Rh₂SrGe₂ [I4/mmm, #139]
functional: r²SCAN
total magnetic moment per formula unit: 0.00 μB